CaF6NaY (space group No. 143) was studied in r2SCAN, where its volumetric mass density equals 4.05 g cm⁻³, its energy above the lowest-energy combination of other phases equals -6 meV per atom and its cohesive energy per atom equals 5.49 eV per atom.